First-principles data

When barium yttrium indium oxide (Ba3YIn2O4) (P-42m, tetragonal) is calculated with r2SCAN, the unit cell volume is 919.2 Å³ and the number of formula units Z is 4.
We ran PBEsol on calcium gold tin germanide (Ca3AuSn3Ge2) (P-62m, hexagonal) and found that its unit cell volume is 216.4 Å³, its number of formula units Z is 1 and its volume per atom is 24.04 Å³.
We ran r2SCAN on SrPbF4 (R-3m) and found that its unit cell volume (hexagonal axes) is 301.6 Å³, its number of formula units Z is 3 and its volume per atom is 16.76 Å³.
We ran r2SCAN+rVV10+SOC on PbPo (F-43m, cubic) and found that its cell volume V (Z = 4) is 400.5 Å³.
We ran r2SCAN+rVV10 on silver manganese indium selenide (AgMnIn2Se4) (Fmm2, orthorhombic) and found that its unit cell volume is 874.9 Å³ and its number of formula units Z is 4.
We ran r2SCAN on the Mg-Ag-Au compound Mg3Ag2Au2 (C2/m, monoclinic) and found that its cell volume (Z = 2) is 247.9 Å³.
When Pb6C5Ge (Cm, monoclinic) is calculated with PBE, the conventional cell volume (Z = 2) is 506.2 Å³.
We ran mBEEF on magnesium zinc selenide (MgZn3Se4) (P-43m, cubic) and found that its unit cell volume is 195.0 Å³ and its number of formula units Z is 1.
When Bi5Br9F6 (P31m, trigonal) is calculated with PBE, the unit-cell volume (Z = 1) is 580.6 Å³.
When TaSiGe2 (P-4m2, tetragonal) is calculated with PBEsol, the unit cell volume (Z = 1) is 92.52 Å³.
We ran PET-OMat-S (machine-learned potential) on SnGe4STe2Se2 (Pm, monoclinic) and found that its unit cell volume is 536.9 Å³ and its number of formula units Z is 2.
When scandium niobium phosphide (ScNbP2) (R-3m, rhombohedral) is calculated with MACE-MPA-0 (machine-learned potential), the unit cell volume (hexagonal axes, Z = 3) is 202.9 Å³.
When scandium zirconium carbide (ScZr2C3) (C2/m, monoclinic) is calculated with PBEsol, the unit-cell volume (24 atoms) is 302.9 Å³.
We ran r2SCAN on RbLiP2S6 (C2) and found that its unit cell volume is 545.6 Å³ and its number of formula units Z is 2.
When lanthanum zirconium tantalum oxide (LaZrTaO6) (Pna2_1, orthorhombic) is calculated with r2SCAN, the volume of the conventional unit cell (Z = 4) is 485.6 Å³ and the volume per atom is 13.49 Å³.
We ran PET-MAD-S 1.6 (machine-learned potential) on BiSbO4 (I4_1/a, tetragonal) and found that its conventional cell volume (Z = 4) is 327.2 Å³ and its volume per atom is 13.64 Å³.
We ran HSE06 on Sr2BiSbO2S3 (Cm) and found that its unit cell volume is 403.8 Å³, its number of atoms in the cell is 18 and its volume per atom is 22.43 Å³.
When AlSbO4 (P3_221, trigonal) is calculated with PBEsol, the cell volume V is 276.1 Å³ and the number of formula units Z is 3.
When the Ag-In compound Ag7In5 (Imm2, orthorhombic) is calculated with PET-OMat-S (machine-learned potential), the unit cell volume is 490.5 Å³ and the number of formula units Z is 2.
When NbWCN (P3m1, trigonal) is calculated with r2SCAN, the volume of the conventional unit cell is 42.88 Å³ and the number of formula units Z is 1.
We ran r2SCAN on BiIn16V15O64 (P1) and found that its conventional cell volume (96 atoms) is 1087 Å³.
We ran r2SCAN on the Zr-Cu-Al compound Zr2CuAl3 (R-3m, rhombohedral) and found that its unit cell volume (hexagonal axes, 18 atoms) is 304.4 Å³ and its volume per atom is 16.91 Å³.
We ran r2SCAN0 on LaSc7In8F48 (R3) and found that its unit-cell volume (hexagonal axes) is 3082 Å³ and its number of atoms in the cell is 192.
When Cu3AsTe4 (I-42m, tetragonal) is calculated with r2SCAN, the volume of the conventional unit cell (Z = 2) is 424.0 Å³.